Calculated properties

Q: What does r2SCAN+U give for HfTi3O5 [P2_1/c]?
A: The density is 6.46 g/cm³, the energy above competing phases is 79 meV/atom and the states at Fermi level is 0.07 per eV per atom.

Task: estimate the DFT (r2SCAN) result for SrRh4P3 [P4/mmm].
Answer: density 7.390 g/cm³, mean distance to the nearest neighbour 2.444 Å, lattice constant a 3.922 Å, lattice constant c 8.652 Å and mean distance from the Sr site to its 16 nearest neighbours 3.380 Å

Q: What does r2SCAN+U give for Sr7Cu24CdO32 [Cmmm]?
A: The density is 5.48 g/cm³ and the energy above competing phases is 37 meV/atom.

Q: What does DFT (r2SCAN) give for PdHg [P2_13] (remark: elastically unstable)?
A: The density is 14.1 g/cm³.
In the lab, PdHg (potarite, tetragonal, P4/mmm) shows a density of 15.09 g/cm³ (from X-ray cell).